Calculated properties

compound & space group & theory & result \\
\hline
BeHg$_{2}$Cd$_{2}$S$_{5}$ & No. 44 & HSE06 hybrid DFT & cell volume 461.2 Å³; number of atoms in the cell 20 \\
SbGaSSe$_{2}$ & No. 160 & PET-OMat-S+D3(BJ) (machine-learned potential) & cell volume (hexagonal axes) 380.4 Å³; number of atoms in the cell 15 \\
BaLa$_{2}$VO$_{5}$ & No. 71 & r2SCAN+U & cell volume (18 atoms) 281.9 Å³; volume per atom 15.66 Å³ \\
Be8SeO7 & P3m1 & r2SCAN meta-GGA & cell volume (16 atoms) 128.3 Å³ \\
ordered Sn$_{0.5}$Ge$_{0.5}$ & No. 187 & PET-OMAD-S (machine-learned potential) & cell volume (4 atoms) 114.1 Å³; volume per atom 28.53 Å³ \\
Ca$_{2}$NiSi & No. 160 & r2SCAN meta-GGA & cell volume (hexagonal axes) 316.7 Å³; number of formula units Z 3; volume per atom 26.39 Å³ \\
Rb$_{3}$NaI$_{4}$ & No. 65 & r2SCAN meta-GGA & cell volume 743.1 Å³; number of formula units Z 2 \\
YSeCl & No. 216 & r2SCAN meta-GGA & cell volume (12 atoms) 307.4 Å³ \\
BaMgSiO$_{4}$ & No. 173 & r2SCAN meta-GGA & cell volume 632.1 Å³; number of formula units Z 6 \\
BaGa$_{3}$SbO$_{5}$ & No. 2 & r2SCAN meta-GGA & cell volume 637.2 Å³; number of atoms in the cell 40 \\
AlIn$_{3}$P$_{3}$Sb & No. 6 & PET-OMat-S (machine-learned potential) & cell volume 216.4 Å³; number of formula units Z 1; volume per atom 27.05 Å³ \\
La$_{3}$ScSn$_{2}$ & No. 71 & r2SCAN meta-GGA & cell volume (Z = 2) 387.2 Å³; volume per atom 32.27 Å³ \\
SiO2 & P-3m1 & PET-OMat-S+D3(BJ) (machine-learned potential) & cell volume 27.96 Å³; number of formula units Z 1; volume per atom 9.320 Å³ \\
MoAlB MAB phase & Cmcm & r2SCAN meta-GGA & cell volume (Z = 4) 138.6 Å³ \\
ZnVO$_{3}$ & No. 63 & DFT (PBEsol) & cell volume 277.9 Å³; number of formula units Z 4; volume per atom 13.89 Å³ \\
CsKTe & No. 216 & MS2 & cell volume 637.5 Å³; number of atoms in the cell 12 \\
Mg$_{3}$ZrRh$_{4}$ & No. 123 & r2SCAN+rVV10 & cell volume (Z = 1) 122.1 Å³ \\
CGe$_{4}$Si & No. 156 & MS2 & cell volume (6 atoms) 113.1 Å³; volume per atom 18.86 Å³ \\
La$_{2}$PtO$_{4}$ & No. 139 & WC & cell volume 205.4 Å³; number of atoms in the cell 14 \\
RbAu$_{2}$PTe$_{4}$ & No. 23 & r2SCAN+rVV10 & cell volume (16 atoms) 543.0 Å³ \\
Tl2Hg2CdTe4 & C2/c & r2SCAN+rVV10 & cell volume (36 atoms) 1167 Å³; volume per atom 32.42 Å³ \\
Na$_{2}$SnF$_{6}$ & No. 136 & r2SCAN meta-GGA & cell volume 256.1 Å³; number of atoms in the cell 18 \\
Ag$_{2}$HgGeTe$_{4}$ & No. 121 & r2SCAN+rVV10 & cell volume 506.2 Å³; number of formula units Z 2; volume per atom 31.64 Å³ \\
KCu$_{3}$Se$_{2}$ & No. 160 & r2SCAN meta-GGA & cell volume (hexagonal axes, Z = 3) 360.7 Å³; volume per atom 20.04 Å³ \\